First-principles data

crystal  space group  system  method  remark  result  measured
Ba3Pd3Sn  Cmcm  -  r2SCAN meta-GGA  -  elastic stiffness C11 67.3 GPa; elastic stiffness C12 37.5 GPa; elastic stiffness C13 38.5 GPa; elastic stiffness C22 55.1 GPa; elastic stiffness C23 28.4 GPa; elastic stiffness C33 60.2 GPa  -
Rb2NaRhH6  P-3m1  -  rev-vdW-DF2  -  formation enthalpy -0.34 eV/atom  -
AgInxGa1−xSe2 (x = 0.5)  I-42d  disordered solid solution  r2SCAN+rVV10  -  formation enthalpy -0.50 eV/atom  -
Pt2MnAl  P4/mmm  -  r2SCAN meta-GGA  metallic, and in good metals electrons carry most of the heat  B/G 2.17; longitudinal sound velocity 4.74 km s⁻¹; S-wave velocity V_S 2.53 km s⁻¹; average sound velocity 2.83 km s⁻¹; Debye temperature θ_D 345 K; minimal lattice thermal conductivity (k_min) 0.92 W m⁻¹ K⁻¹  -
Sc2PtSi2  P4/mbm  -  r2SCAN meta-GGA  -  Sc 3d partial density of states at the Fermi level per eV per Sc atom 0.60; Pt 5d partial density of states at the Fermi level per eV per Pt atom 0.18; Si 3p partial density of states at the Fermi level per eV per Si atom 0.096  -
Cu2NiSiO4  P2/m  -0.8% uniaxial deformation along [001]  MACE-MPA-0 (machine-learned potential)  -  energy relative to the unstrained structure 0.580 meV/atom; axial stress under uniaxial loading (tensile positive) -2.203 GPa  -
Sr2PdAgAl4  Amm2  -  r2SCAN meta-GGA  -  lightness in the CIE L*a*b* color space 73; a* (CIELAB colour) 3; b* coordinate in CIELAB colour space -3; CIELAB chroma C* 4  -
Nb3B4  Immm  -  r2SCAN meta-GGA  metallic, and in good metals electrons carry most of the heat  electronic thermal conductivity from the Wiedemann–Franz law at room temperature 74 W m⁻¹ K⁻¹; B/G 1.33; longitudinal sound velocity 8.83 km s⁻¹; S-wave velocity V_S 5.41 km s⁻¹; average sound velocity 5.97 km s⁻¹; Debye temperature θ_D 813 K; minimal lattice thermal conductivity (k_min) 2.3 W m⁻¹ K⁻¹  -
Sc4SbSe2  Cmcm  neutral antimony monovacancy (VSb), in the antimony-rich limit  r2SCAN meta-GGA  Another defect let the crystal relax to a form that is 6 meV per atom lower, so the crystal may be unstable, though in a metal so small a gain may come from the sampling of k-points  energy of formation 3.53 eV  -
ZrTeS2  Pm  (001) biaxial strain, ε = +1%  rev-vdW-DF2  -  electronic DOS in a window of about ±0.2 eV centered on the Fermi energy 0.181 states/eV per atom; energy relative to the unstrained structure 1.730 meV/atom; average in-plane normal stress (+ tensile, − compressive) 1.127 GPa  -
LiNbO3-type magnesium titanate  R3c  -  r2SCAN meta-GGA  -  rigidity modulus 90 GPa; E 230 GPa  -
Sb2Te3 (antimony telluride)  C2/m  bromine interstitial defect (Br_i)  a hydrogen-like model (on r2SCAN+rVV10's band mass)  a hydrogen-like estimate  E_A − E_V 0.00 eV; deepest defect level measured from the nearest band edge 0.00 eV  -
Sc2TiAl  P63/mcm  -  r2SCAN meta-GGA  the magnetic order is undecided  magnetization M 0.51 μB/atom  -
C20H24As2Cl2O4S4  P-1  -  r2SCAN+rVV10  -  energy above the ground-state hull 181 meV/atom; atomization energy per atom 4.54 eV/atom; crystallographic density D_x 1.83 g/cm3  -
ZnGaSbS  R3m  -  r2SCAN meta-GGA  doubtful: the gap is so narrow that the bands may be inverted  CBM effective mass 0.13 m_0  -
CaB2O4 (calcium metaborate)  C2/c  -  r2SCAN meta-GGA  -  crystallographic density D_x 2.72 g/cm3; E_compound − E_competing phases 25 meV/atom; atomization energy per atom 6.60 eV/atom  CaB2O4 (calciborite, Pccn): density 2.88 g/cm³ (directly measured, natural mineral)